DFT results

Calculations on a-LaSiHfOxNy (La:Si:Hf = 68:17:15, O:N = 91:9) with r²SCAN with HSE06's shift (remark: a learned potential made the glass) yield a computed Tauc optical gap of 4.28 eV and an index of refraction at 633 nm of 2.039. With r²SCAN, we obtain for monoclinic Sc4Bi2AsP (P2/m) an elastic constant C44 of 58.8 GPa, an elastic constant C55 of 58.1 GPa, an elastic constant C66 of 42.9 GPa, an elastic constant C15 of -14.8 GPa, an elastic constant C25 of 15.0 GPa and an elastic constant C35 of 0.3 GPa. With r²SCAN, we obtain for a (105) slab of tetragonal Ni2Pd3 (I4/mmm) a vacuum work function of 4.96 eV. Calculations on tetragonal YScAu2Cd2 (P4/mmm) (1/1 superlattice) with PBEsol yield a mean density of states in a window of roughly ±0.4 eV centred on EF of 0.452 states/eV per atom.